Compound; Space group; Theory; Result
AsGa4In3P6; R3m; HSE; "volume of the conventional unit cell (hexagonal axes) 965.1 Å³; number of formula units Z 3"
Al8LuMn4; I4/mmm; r²SCAN; volume of the conventional unit cell (26 atoms) 395.5 Å³
ζ-diniobium pentoxide; -; r²SCAN; "volume of the unit cell 338.0 Å³; number of formula units Z 4"
B2NbV; Amm2; r²SCAN; "unit cell volume 82.08 Å³; number of atoms in the cell 8; volume per atom 10.26 Å³"
zirconium titanate; Pmn2_1; GGA-PBE; "unit cell volume (12 atoms) 231.1 Å³; volume per atom 19.26 Å³"
InO3Sc; P6_3/mmc; r²SCAN; unit-cell volume (Z = 2) 129.2 Å³
MoN2Ti3; Imm2; LDA; unit cell volume (12 atoms) 143.3 Å³
Ce2MgSn2; P4/mbm; r²SCAN; unit cell volume (10 atoms) 290.3 Å³
Au4Ca2Zn3; Cmcm; r²SCAN; "volume of the unit cell (36 atoms) 674.3 Å³; volume per atom 18.73 Å³"
Ta11Ru6Hg2; I4/mmm; GGA-PBEsol; "unit cell volume (38 atoms) 631.9 Å³; volume per atom 16.63 Å³"
Cd4ZnSe4S; P1; Stillinger-Weber (force field); "unit cell volume (10 atoms) 260.5 Å³; volume per atom 26.05 Å³"
antifluorite magnesium methanide; -; SevenNet-l3i5 (machine-learned potential); "unit-cell volume 156.6 Å³; number of atoms in the cell 12"